Compound & Symmetry & Case & Theory & Remark & Specific surface energy [J m⁻²] \\
\hline
hexagonal TiCd3 & P-6m2 & (10-11) slab & r²SCAN+rVV10 & - & 1.10 \\
orthorhombic SbTeBr & Pnma & (103) slab & r²SCAN+rVV10 & perhaps lowered by a distortion & 0.26 \\
CsRb2I2 & P-3m1 & (01-11) surface & r²SCAN+rVV10 & - & 0.14 \\
rhombohedral Na4Sn3GeP4 & R3m & (11-20) slab & r²SCAN+rVV10 & - & 0.81 \\
monoclinic Ni3Sn4 & C2/m & (001) slab, non-spin-polarized & DFT (PBEsol) & - & 1.08 \\
BaAl2Ge2 & I4/mmm & (101) surface, ending in Ge over Al & DFT (r2SCAN) & - & 0.74 \\
orthorhombic BaTbCuSeS2 & Pnma & (101) slab & DFT (r2SCAN) & - & 0.54 \\
Pt2AuCu & R-3m & (10-10) surface, 8.0 Å film & PET-OMAD-S (machine-learned potential) & - & 1.74 \\
Pd7SnP2 & Fmmm & (110) surface, 4.0 Å film & AM05 & doubtful: it includes the strain energy of another functional's geometry & 1.37 \\
orthorhombic Ag2CrO4 & - & (001) slab, non-spin-polarized & r²SCAN+rVV10 & - & 0.55 \\
tetragonal HfTiIr6 & P4/mmm & (113) slab & DFT (r2SCAN) & - & 2.92 \\
LaNi2ZnAl4 & Immm & (100) surface, no spin & DFT (r2SCAN) & - & 1.61 \\
Zr4ON & I41md & (110) surface, ending in 2 Zr over ON & DFT (r2SCAN) & - & 2.47 \\
orthorhombic Rb2PdSe2 & Immm & (010) slab, terminated by Se over Rb2Pd & r²SCAN+rVV10 & - & 0.59 \\
orthorhombic SrRh2O4 & Pmmn & (010) slab, terminated by half a layer of Sr over 2 O & DFT (r2SCAN) & - & 1.19 \\
tetragonal SrCaHgSn & P4/nmm & (100) slab & DFT (r2SCAN) & - & 0.64 \\
monoclinic KNiGa2(PO4)3·2H2O & C2/c & (110) slab, terminated by O over H, half a layer of O and P & r²SCAN+U & - & 0.75 \\
orthorhombic SrLaCuS3 & Pnma & (001) slab & DFT (r2SCAN) & - & 0.71 \\
rhombohedral Cu3MgFe2O8 & R-3m & (11-20) slab, terminated by half a layer of Cu2O4 over CuMgFe2O4 & DFT (r2SCAN) & - & 1.37 \\
tetragonal VO2Cl & P4/n & (110) slab & r²SCAN+rVV10 & - & 0.19 \\
Magnéli phase V6O11 & - & (011) slab & r²SCAN+U & - & 1.09 \\
monoclinic NaNi2CoO6 & P2/m & (001) slab, non-spin-polarized & r²SCAN+U+rVV10 & may be polar & 0.48 \\
KNaS2O7 & P-1 & (02-1) surface & r²SCAN+rVV10 & - & 0.32 \\
orthorhombic Fr2Nd2MgCdPo6 & Amm2 & (100) slab & DFT (r2SCAN) & perhaps lowered by a distortion & 0.33 \\